{"compound": "SnS with 10^20.1 sodium dopant atoms per cubic centimetre, synthesized at 600 °C with the anion share set to 0.9", "method": "Our DFT code (r²SCAN)", "log10 p (cm^-3)": 20.30, "E_A − E_V [eV]": 0.00141, "μ − μ_sat [eV]": -0.215}
{"compound": "GaSb grown at 700 °C and anion share 0.9 with Zn and Te doping concentrations of 10^20.62 and 10^20.3 cm⁻³", "method": "HSE (33% exact exchange) defect energies in mass action", "log10 p (cm^-3)": 20.31, "log10 of the compensating charge density in cm⁻³": 19.63, "log10 of the solubility limit in cm⁻³": 20.35, "μ − μ_sat [eV]": 0.00994}
{"compound": "GaP with 10^16.7 zinc dopant atoms per cubic centimetre, synthesized at 800 °C with the anion share set to 0.5", "method": "VASP (PBEsol with hybrid band edges)", "log10 p (cm^-3)": 16.68, "log10 of the compensating charge density in cm⁻³": 12.79, "log10 of the solubility limit in cm⁻³": 19.60, "μ − μ_sat [eV]": -1.06}
{"compound": "WS2 with 10^19.5 niobium dopant atoms per cubic centimetre, synthesized at 1100 °C with the anion share set to 0.5", "method": "HSE06 defect energies with mass action", "log10 p (cm^-3)": 18.36, "log10 of the solubility limit in cm⁻³": 20.47, "μ − μ_sat [eV]": -0.699}
{"compound": "SnSe with 10^20 sodium dopant atoms per cubic centimetre, synthesized at 610 °C with the anion share set to 1", "method": "Our DFT code (r²SCAN)", "log10 p (cm^-3)": 20.31, "log10 of the compensating charge density in cm⁻³": 15.53, "μ − μ_sat [eV]": -0.182}
{"compound": "GaAs:Be (40% GaP, [Be] = 10^17.9 cm⁻³, growth temperature 600 °C, anion share 0.4)", "method": "Our DFT code (r²SCAN)", "log10 p (cm^-3)": 17.83, "μ − μ_sat [eV]": -0.720}
{"compound": "phosphorus-doped GaSe with a dopant concentration of 10^20.7 cm⁻³, annealed at 500 °C after growth at 500 °C, an anion share of 1 and a hydrogen partial pressure of 10^0 bar", "method": "HSE06 defect energies in mass-action equilibrium", "log10 p (cm^-3)": 18.72, "log10 of the compensating charge density in cm⁻³": 12.71}
{"compound": "carbon-doped BP with a dopant concentration of 10^17.15 cm⁻³, annealed at 700 °C after growth at 1100 °C, an anion share of 0 and a hydrogen pressure of 10^−1 bar", "method": "VASP (PBEsol)", "log10 p (cm^-3)": 17.10, "E_A − E_V [eV]": 0.0616, "log10 of the compensating charge density in cm⁻³": 14.96, "μ − μ_sat [eV]": -0.268}
{"compound": "ZnTe with 10^19 phosphorus dopant atoms per cubic centimetre, synthesized at 1000 °C with the anion share set to 0.1", "method": "VASP (PBEsol with hybrid band edges)", "log10 p (cm^-3)": 18.97, "log10 of the compensating charge density in cm⁻³": 17.81, "log10 of the solubility limit in cm⁻³": 19.51, "μ − μ_sat [eV]": -0.246}
{"compound": "beryllium-doped BAs with a dopant concentration of 10^19.2 cm⁻³, annealed at 575 °C after growth at 825 °C, an anion share of 1 and a hydrogen partial pressure of 10^−3.5 bar", "method": "VASP (PBEsol with hybrid band edges)", "log10 p (cm^-3)": 19.20, "μ − μ_sat [eV]": 0.0782}
{"compound": "gallium-doped germanium grown at 900 °C with a dopant concentration of 10^20.62 cm⁻³", "method": "Our DFT code (r²SCAN)", "log10 p (cm^-3)": 20.62, "log10 of the solubility limit in cm⁻³": 20.94}
{"compound": "ZnTe with 10^17 arsenic dopant atoms per cubic centimetre, synthesized at 800 °C with the anion share set to 0.4", "method": "VASP (PBEsol with hybrid band edges)", "log10 p (cm^-3)": 16.99, "log10 of the compensating charge density in cm⁻³": 13.22, "log10 of the solubility limit in cm⁻³": 18.94, "μ − μ_sat [eV]": -0.818}